Calculated properties

| Crystal | Symmetry | System | Functional | Remark | Result |
|---|---|---|---|---|---|
| ZnBeTe₂ | #160 | (0001) biaxial strain, ε = +3% | DFT (LDA) | - | E_strain 16.05 meV atom⁻¹; ⟨σ_∥⟩ (tension positive) 3.424 GPa |
| diindium sulfide | #63 | (001) biaxial strain, ε = -1.5% | PET-OMat-S (machine-learned potential) | - | E_strain 2.885 meV atom⁻¹; ⟨σ_∥⟩ (tension positive) -1.235 GPa |
| rock-salt gallium mononitride | #225 | uniaxial strain ε = +2% along [001] | DFT (LDA) | - | E_strain 2.864 meV atom⁻¹; stress along the uniaxial loading direction (positive for tension) 4.901 GPa |
| B2 TiRu | Pm-3m | -1.5% uniaxial strain along [111] | SevenNet-l3i5 (machine-learned potential) | - | E_strain 1.702 meV atom⁻¹; stress along the uniaxial loading direction (positive for tension) -2.487 GPa |
| CdCu₂GeSeTe₃ | #8 | (001) biaxial strain, ε = -1.5% | MACE-MPA-0 (machine-learned potential) | - | E_strain 2.034 meV atom⁻¹; ⟨σ_∥⟩ (tension positive) -0.765 GPa |
| BC8 elemental silicon | - | (111) biaxial strain, ε = -1% | GFN1-xTB (tight binding) | - | E_strain 1.707 meV atom⁻¹; ⟨σ_∥⟩ (tension positive) -1.403 GPa |
| ordered Mg₀.₇₅Hg₀.₂₅S | #215 | uniaxial strain ε = -2.25% along [001] | DFT-PBEsol | - | E_strain 0.934 meV atom⁻¹; stress along the uniaxial loading direction (positive for tension) -0.551 GPa |
| L12 SnPd₃ | #221 | (001) biaxial strain, ε = -3% | vdW-DF-C09 | - | E_strain 21.30 meV atom⁻¹; ⟨σ_∥⟩ (tension positive) -7.866 GPa |
| ordered GaP₀.₅Sb₀.₅ | #160 | (0001) biaxial strain, ε = +1.2% | r2SCAN+rVV10 | - | E_strain 3.195 meV atom⁻¹; ⟨σ_∥⟩ (tension positive) 1.736 GPa |
| tetragonal potassium azide | - | uniaxial strain ε = -3% along [100] | DFT (LDA) | - | E_strain 2.180 meV atom⁻¹; stress along the uniaxial loading direction (positive for tension) -1.578 GPa |
| zinc-blende indium mononitride | - | uniaxial strain ε = +2% along [110] | DFT-PBEsol | - | E_strain 2.524 meV atom⁻¹; stress along the uniaxial loading direction (positive for tension) 2.766 GPa |
| Bi₃SbSeTe₅ | #160 | (0001) biaxial strain, ε = +1% | rev-vdW-DF2 | - | E_strain 1.290 meV atom⁻¹; ⟨σ_∥⟩ (tension positive) 0.620 GPa |
| ordered In₀.₅Ga₀.₂₅Al₀.₂₅Se | #5 | (001) biaxial strain, ε = +1.5% | PET-MAD-S 1.6 (machine-learned potential) | doubtful: it relaxed to a cell whose proportions differ from the given one's by over 8% | E_strain 1.755 meV atom⁻¹; ⟨σ_∥⟩ (tension positive) 0.634 GPa |
| AgPtB | P-3m1 | -3% uniaxial strain along [11-20] | DFT-PBEsol | - | E_strain 1.483 meV atom⁻¹; stress along the uniaxial loading direction (positive for tension) -2.005 GPa |
| GaHg₂CuSe₄ | #82 | strained +2.25% in shear between [110] and [001] | AM05 | - | E_strain 1.151 meV atom⁻¹; shear stress τ 0.617 GPa |
| Rb2NaInI4 | P2/m | +1.5% biaxial strain in the (100) plane | DFT-r2SCAN | - | E_strain 0.949 meV atom⁻¹; ⟨σ_∥⟩ (tension positive) 0.225 GPa |
| TiW2Mo4Al | R3m | -2% uniaxial strain along [0001] | EAM (force field) | - | E_strain 5.505 meV atom⁻¹; stress along the uniaxial loading direction (positive for tension) -5.544 GPa |
| rhombohedral barium bismuth oxide | - | +1.6% uniaxial deformation along [0001], cell otherwise fixed | optB88-vdW | - | E_strain 2.180 meV atom⁻¹; stress along the uniaxial loading direction (positive for tension) 2.442 GPa |
| ordered PbHg₂Se₁.₅S₁.₅ | #1 | (001) biaxial strain, ε = +1% | BEEF-vdW | doubtful: it relaxed to a cell whose proportions differ from the given one's by over 8% | E_strain 0.166 meV atom⁻¹; ⟨σ_∥⟩ (tension positive) 0.087 GPa |
| Ti₃Si₅C₈ | #156 | (112̄0) biaxial strain, ε = -2% | DFT-r2SCAN | - | E_strain 12.50 meV atom⁻¹; ⟨σ_∥⟩ (tension positive) -8.735 GPa |
| cubic perovskite barium zirconium oxide | - | strained +1.5% in shear between [110] and [001] | PET-MAD-S 1.6 (machine-learned potential) | - | E_strain 0.902 meV atom⁻¹; shear stress τ 1.303 GPa |
| zinc-blende magnesium telluride | - | uniaxial strain ε = -3% along [111] | PET-MAD-S 1.6 (machine-learned potential) | - | E_strain 4.351 meV atom⁻¹; stress along the uniaxial loading direction (positive for tension) -1.359 GPa |
| HfSrBaS₄ | #65 | (001) biaxial strain, ε = -0.5% | DFT-r2SCAN | - | E_strain 0.468 meV atom⁻¹; ⟨σ_∥⟩ (tension positive) -0.564 GPa |
| ordered BaMg₀.₅Cd₁.₅Ge₂ | #21 | (001) biaxial strain, ε = +1% | DFT-PBEsol | - | E_strain 1.438 meV atom⁻¹; ⟨σ_∥⟩ (tension positive) 0.840 GPa |